{"formula": "Ti6MoCu", "sg": "I4/mmm, no. 139", "xc": "r2SCAN", "conventional cell volume [Å³]": 259.2, "number of atoms in the cell": 16, "volume per atom [Å³]": 16.20}
{"formula": "Nb6O3Si2C", "sg": "C2, no. 5", "xc": "r2SCAN", "unit cell volume [Å³]": 312.3, "number of formula units Z": 2}
{"formula": "Sn3O4F4", "sg": "P21/c, no. 14", "xc": "r²SCAN+rVV10", "unit cell volume (Z = 4) [Å³]": 572.0}
{"formula": "zinc blende CdTe", "xc": "revPBE", "volume of the conventional unit cell [Å³]": 299.5, "number of atoms in the cell": 8}
{"formula": "KNaNb2O6", "sg": "R3m, no. 160", "xc": "r²SCAN+D3(BJ)-ATM", "unit cell volume (hexagonal axes) [Å³]": 379.2, "number of atoms in the cell": 30}
{"formula": "GeVCSn", "sg": "R3m, no. 160", "xc": "LDA", "volume of the conventional unit cell (hexagonal axes) [Å³]": 203.6, "number of atoms in the cell": 12}
{"formula": "Cu2GeSe2Te", "sg": "Imm2, no. 44", "xc": "PBEsol", "unit-cell volume [Å³]": 273.5, "number of atoms in the cell": 12, "volume per atom [Å³]": 22.79}
{"formula": "Sr2ZnBi2", "sg": "Cmc21, no. 36", "xc": "PET-OMat-S (machine-learned potential)", "unit cell volume (Z = 4) [Å³]": 697.3, "volume per atom [Å³]": 34.87}
{"formula": "Y3RuO7", "sg": "Amm2, no. 38", "xc": "r2SCAN", "volume of the unit cell [Å³]": 561.0, "number of formula units Z": 4}
{"formula": "Sr3Nb2TiO9", "sg": "P-3m1, no. 164", "xc": "PBEsol", "unit cell volume [Å³]": 188.9, "number of atoms in the cell": 15, "volume per atom [Å³]": 12.60}
{"formula": "β-PbO", "xc": "rev-vdW-DF2", "unit cell volume (Z = 4) [Å³]": 157.2, "volume per atom [Å³]": 19.65}
{"formula": "NF3", "sg": "I-43m", "xc": "r²SCAN+rVV10", "volume of the unit cell (32 atoms) [Å³]": 453.4}
{"formula": "KNa2As", "sg": "Fm-3m, no. 225", "xc": "rSCAN", "conventional cell volume [Å³]": 395.8, "number of formula units Z": 4}
{"formula": "Cu2HgSnS4", "sg": "I-42m", "xc": "LDA+U", "unit cell volume (Z = 2) [Å³]": 325.9}
{"formula": "KYNi3As3O", "sg": "P4/nmm, no. 129", "xc": "PBEsol", "volume of the conventional unit cell (36 atoms) [Å³]": 623.2}
{"formula": "HfZr", "sg": "P-6m2, no. 187", "xc": "r2SCAN", "cell volume V [Å³]": 45.80, "number of formula units Z": 1}